Computed values

With r²SCAN+rVV10, we obtain for the 2D heterostructure CdPSe₃/BiTeBr an E_bind of 10.61 meV Å⁻² and an interlayer separation of 3.482 Å.
Calculations on substitutional praseodymium on the sodium site in antifluorite disodium selenide [No. 225] with r²SCAN+rVV10 with HSE06 band edges (remark: further charges may be stable) yield a zero-phonon line energy E_ZPL for capture of a hole by the defect with charge +1 of 2.10 eV, a relaxation energy E_rel (hole capture, initial charge +1) of 0.43 eV, a mean phonon energy E_ph for capture of a hole by the +1 charge state of 22 meV, a Huang–Rhys factor (lower bound) for hole capture in the +1 charge state of 19.6, a classical barrier for nonradiative hole capture in charge state +1 of 1.63 eV and an emission maximum assuming radiative hole capture by a center of charge +1 of 1.67 eV.
With HSE06, we obtain for substitutional lithium on the germanium site in α-germanium monotelluride [No. 160] a (1-/0) defect level above the top of the valence band of 0.00 eV and a (1-/0) defect level below the bottom of the conduction band of 0.73 eV.
Calculations on EuCrAmSnO₆ [No. 216] with r²SCAN+U yield a partial DOS of Sn 5p states at E_F per eV and Sn atom of 0.00 and a partial DOS of O 2p states at E_F per eV and O atom of 0.080.
Calculations on Sc₂ZnGa₃ [No. 69] with r2SCAN yield an average QTAIM atomic volume of Sc of 12.0 Å3, an average QTAIM atomic volume of Zn of 18.1 Å3 and an average QTAIM atomic volume of Ga of 20.7 Å3.
With r2SCAN, we obtain for NdPd2As2 [I4/mmm] an interband contribution to ε_2 at 0.5 eV of 36, an interband contribution to ε_2 at 0.75 eV of 33, an interband contribution to ε_2 at 1 eV of 32, an interband contribution to ε_2 at 1.25 eV of 25, an interband contribution to ε_2 at 1.5 eV of 19 and an interband contribution to ε_2 at 2 eV of 13.
With r2SCAN, we obtain for dilute substitutional magnesium on the cobalt site in dicobalt boride [No. 140] an enthalpy of solution at saturation of 0.91 eV and a ΔV on adding the solute of 4.2 Å³ per solute atom.
Calculations on electron carriers in BiP₅ [No. 11] with r²SCAN+SOC (remark: The undoped crystal's own electrons and holes change the coefficient by 10 μV/K or more up to 10²⁰ per cm³ at 300 K, up to 10²⁰ at 600 K and up to 10²¹ at 900 K, and the second set's often at heavier doping and lower temperature too. Those values hang on the overlap, and on giving electrons and holes the same relaxation time. r2SCAN can close a real gap. HSE06 gives these bands no gap) yield a thermopower S with 1e+18 carriers/cm³ at 900 K of -3 uV/K, a thermopower S with 1e+19 carriers/cm³ at 900 K of -5 uV/K, a thermopower S with 1e+20 carriers/cm³ at 900 K of -19 uV/K and a thermopower S with 1e+21 carriers/cm³ at 900 K of -67 uV/K.
Calculations on YNiIn5 [P4/mmm] with r2SCAN yield a V/N of 22.3 Å³ per atom.
With r2SCAN, we obtain for MnCoGa2 [P4/mmm] a plasma frequency ω_p of 3.19 eV, a Fermi velocity v_F (rms) of 4.25 ×10⁵ m/s, a resistivity–mean free path product (ρλ) of 21.2 ×10⁻¹⁶ Ω m², a plasma frequency along the direction where it is lowest of 2.32 eV and a largest principal plasma frequency of 3.55 eV.
Calculations on orthorhombic SiS₂(010) with a monoclinic As₂Te₃(001) overlayer with r²SCAN+rVV10 yield an interface separation energy of 0.20 J/m^2, a shortest interatomic distance across the interface of 3.37 Å and an interfacial dipole energy of 0.12 eV.
With r2SCAN, we obtain for M'-type gadolinium orthotantalate (at T = 300 K) a size of cubic forces relative to harmonic forces in per cent for classical thermal motion of 14, a percentage of the inverse lifetime of heat-carrying phonons due to four-phonon collisions of 4 and a percentage contribution of tunneling to thermal conductivity of 4.
With r²SCAN+SOC, we obtain for hole-type charge carriers in GaAlO₃ [No. 155] a thermopower S with 1e+18 carriers/cm³ at 300 K of 745 uV/K, a thermopower S with 1e+19 carriers/cm³ at 300 K of 547 uV/K, a thermopower S with 1e+20 carriers/cm³ at 300 K of 350 uV/K and a thermopower S with 1e+21 carriers/cm³ at 300 K of 165 uV/K.
With r²SCAN+DMFT at 600 K with a fixed double counting, paramagnetic, we obtain for LuTaC₂ [No. 166] an E_g (DMFT, paramagnetic) of 0.0 eV, a DMFT quasiparticle mass enhancement m*/m_b of 1.01, a Sommerfeld coefficient γ per formula unit from DMFT of 1.3 mJ/(mol K²), a DMFT local moment μ_loc (instantaneous) of 1.572 μ_B and a long-time local moment from DMFT of 0.00 μ_B.
With r2SCAN, we obtain for ordered TiGe₀.₇₅Si₀.₂₅ [No. 11] a real part of the relative permittivity at 633 nm of 1.6 and an imaginary relative permittivity (2nk) at 633 nm of 18.
Calculations on LaMgRh [Pnma] with r2SCAN yield a stiffness coefficient c44 of 23.2 GPa, a stiffness coefficient c55 of 24.6 GPa and a stiffness coefficient c66 of 35.9 GPa.
Calculations on Ca₃MgCu [No. 11] with r2SCAN yield a real part of the relative permittivity at 633 nm of -10 and an imaginary relative permittivity (2nk) at 633 nm of 5.2.
Calculations on Ba₃ScAl₂O₈ [No. 12] with HSE06 yield a calculated band-gap energy of 2.13 eV.
With r2SCAN, we obtain for Gd₃Ru₄Si₁₂ [No. 64] (remark: metallic, and in good metals electrons carry most of the heat) a B/G of 1.49, a compressional wave velocity of 6.66 km s⁻¹, a speed of sound (transverse waves) of 3.96 km s⁻¹, a Debye velocity of 4.39 km s⁻¹, a θ_Debye of 517 K and a minimal lattice thermal conductivity (k_min) of 1.3 W m⁻¹ K⁻¹.
With r2SCAN, we obtain for ye'elimite (C4A3$) [No. 217] an abs(C_Q) for Al of 2.35 MHz, a frequency of the uppermost Al NQR line of 0.706 MHz and a V_zz(S) of 0.00 ×10²¹ V/m².
Calculations on Y₅Sn₃Se [No. 193] with r2SCAN yield a DOS at the Fermi level of 0.52 per eV per atom.
Calculations on a sheet of SnP2O6F2 [P-3] (1 layer) with rev-vdW-DF2 yield an energy of cleavage of 0.16 J/m^2.
Calculations on La3Mg2RuO9 [P21/c] with r2SCAN yield a ΔH_f of -2.99 eV per atom.
Calculations on half-Heusler CoMnTe with r2SCAN yield a nearest-neighbour bond length d(Co–Mn) of 2.53 Å and a nearest-neighbour bond length d(Co–Te) of 2.53 Å.